Simulation summary

As measured, CeNi2 (Fd-3m) has a band gap of 0 eV (Laves, a metal, no gap). CeNi2 [Fd-3m] was studied in DFT-r2SCAN, where its calculated electronic band gap equals 0.00 eV. SrCr3Si [P4/nmm] was studied in DFT-r2SCAN, where its magnetic moment equals 0.00 μB per atom. Within DFT-PBEsol, ZrNbCrC [P-6m2] is found to have a cell volume per atom of 14.2 Å³/atom. LaSn2Se4 [Cmcm] was studied in r²SCAN+rVV10, where its electronic density of states at the Fermi level N(E_F) equals 0.46 per eV per atom. Sr3CaSO3 [Amm2] was studied in DSH, where its calculated electronic band gap equals 5.12 eV. Within DFT-r2SCAN, LaAsS [I4/mmm] is found to have a position of the reflectivity dip of 400 nm and a reflectivity at the dip of 20 %. Within DFT-PBEsol, Mg2CdTeO6 [R3] is found to have a static dielectric constant ε_0 of 11.2. Within DFT-r2SCAN, Na3TlF7 [Cm] is found to have a total spin moment (SOC included) of 1.00 μB per formula unit.